Computed values

r2SCAN run on CaCu5-type lanthanum pentanickel, (10-11) face, outermost layer a half layer of Ni, subsurface LaNi2 finished: vacuum work function = 3.4 eV [lab value: LaNi5 (phase not stated): work function 3.47 eV (1200 to 1450 K, thermionic, at maximum emission current, thermionic emission)]
r²SCAN+rVV10 run on Zr2TiS6 (C2/m), at 300 K finished: cubic anharmonic force as a percentage of the harmonic force at classical thermal displacements = 18, percent of heat-carrying phonon scattering due to four-phonon processes = 16, wave-like tunneling share of κ_L in percent = 7
r2SCAN run on Tl2TeO2F4 (I4/m) finished: density ρ = 6.461 g/cc, average nearest-neighbor distance = 2.118 Å, cell length a = 5.691 Å, lattice parameter c = 10.23 Å, ⟨d_NN⟩ (Tl site, 8-fold coordination) = 2.978 Å
r2SCAN run on TiV2 (Fd-3m), W substituting for Ti, 1 in 8 finished: near-Fermi-level density of states (DOS, window half-width ≈ 0.4 eV) = 1.979 states/eV per atom
r2SCAN run on SnZn2SiAs4 (I-4) finished: average electron effective mass = 0.08 m₀
r2SCAN run on CaLa2In3 (P-3m1) finished: worst-axis resistivity scaling figure of merit ρ_0 × λ = 24.1 ×10⁻¹⁶ Ω m²
r2SCAN run on Ru2LaSiAs (I4mm) finished: average volume per atom = 18 Å3/atom
HSE06 run on MgLiP (P4/nmm) (remark: without LO-TO splitting) finished: highest optical phonon frequency at Γ = 462 cm⁻¹
r2SCAN run on Sc6CSe3S2 (C2/m) finished: intraband plasma frequency = 3.46 eV, rms Fermi velocity ⟨v_F²⟩^(1/2) = 4.42 ×10⁵ m/s, bulk resistivity × electron mean free path = 18.7 ×10⁻¹⁶ Ω m², minimum plasma frequency = 2.69 eV, ω_p,max = 3.80 eV, product of resistivity and electron mean free path along the most favourable axis = 15.4 ×10⁻¹⁶ Ω m²
r2SCAN run on AuCu2Ni (I4/mmm) finished: colour parameter L* = 84, a* coordinate in CIELAB color space = -1, CIELAB b* = 5, chroma C* = 5
r2SCAN run on YSc4In3N8 (C2/m), P substituting for N (next to 2 In, 2 Sc and 2 Y), 1 in 16 finished: calculated largest spacing between adjacent energy levels near the Fermi level = 0.823 eV, calculated E_LUMO − E_HOMO = 0.823 eV
r²SCAN+rVV10 with HSE06 band edges run on P-3m1 SrZn2P2(0001) on P42/nmc ZrO2(101) finished: valence band offset of SrZn2P2 with respect to ZrO2 = 3.57 eV, conduction band offset of SrZn2P2 with respect to ZrO2 = -0.680 eV
MS2 run on CuSiO3·H2O dioptase finished: formation energy from the elements = -1.6 eV per atom [lab value: formation enthalpy -324.8 kcal/mol for CuSiO3(H2O), or -1.761 eV/atom (dioptase)]
r2SCAN run on PtLa2SrO5 (P4/mbm) finished: B/G = 3.88, longitudinal elastic wave velocity (v_l) = 4.56 km/s, shear wave velocity = 2.00 km/s, v_m = 2.26 km/s, θ_D = 271 K, glass limit of κ_lat = 0.77 W m⁻¹ K⁻¹
r²SCAN+rVV10 run on ScSbSe3 (P2_1/m), T/K = 600 finished: κ_ph ∥ a = 2.2 W m⁻¹ K⁻¹, b-axis lattice thermal conductivity = 3.1 W m⁻¹ K⁻¹, c-axis lattice thermal conductivity = 0.59 W m⁻¹ K⁻¹
r2SCAN run on CuBa2PO (P2_1/m) finished: shear modulus = 28.5 GPa, Young's modulus E = 72.8 GPa, Poisson's ratio (μ) = 0.28, density ρ = 5.40 g/cc, bulk modulus B = 53.3 GPa, A_U = 0.46
HSE06 run on MgBaB2O5 (C2), biaxially strained by +0.5% in the (100) plane finished: average volume per atom = 13 Å3/atom
r2SCAN run on thorium (Fm-3m) finished: density ρ = 12.04 g/cc, formation energy ΔE_cp relative to the most competing phases = -3 meV/atom, energy of cohesion = 5.94 eV per atom, electronic density of states at the Fermi level N(E_F) = 1.16 per eV per atom [lab value: density 11.7 g/cm³ (fcc, 293 K), cohesive energy 5.93 eV per atom]
PET-MAD-S 1.6+D3(BJ) (machine-learned potential) run on α-sodium cobalt oxide, biaxially strained by +2% in the (0001) plane finished: elastic strain energy = 8.601 meV/atom, ⟨σ_∥⟩ (tension positive) = 7.344 GPa
r²SCAN+rVV10 run on SrBa4S5 (Immm), T/K = 600 finished: upper cut-off frequency enclosing 50% of the integrated spectral thermal conductivity κ(ω) for 100 nm grains = 54 cm⁻¹, upper cut-off frequency enclosing 90% of the integrated spectral thermal conductivity κ(ω) for 100 nm grains = 110 cm⁻¹
r²SCAN+rVV10 run on P6/mmm LaCu2(0001)/R-3m YOF(0001) finished: shortest interatomic distance across the interface = 2.23 Å, potential step due to the interface dipole = 0.67 eV
PBEsol run on ZnCd2STe2 (I-4m2) finished: formation energy from the elements = -0.5 eV per atom
r²SCAN+rVV10 run on AlGaMgTe4 (I-4) (remark: without LO-TO splitting) finished: highest optical phonon frequency at Γ = 326 cm⁻¹
r2SCAN run on Mg4P6ON12 (I-43m), (110) face, outermost layer a half layer of P, subsurface 2 N finished: surface energy per unit area = 2.9 J m⁻²